## tetragonal In3LiAs2Se2 (space group P-4m2), bands: hse06, direction: fastest, kelvin: 300, field: 100, length: 50
ensemble Monte Carlo (on r2SCAN's valleys corrected by HSE06) results
electron ⟨v⟩ over the first 50 nm travelled at F = 100 kV/cm: 4.47 10⁷ cm/s
electron mobility parallel to the electric field (Monte Carlo): 2100 cm²/(V s)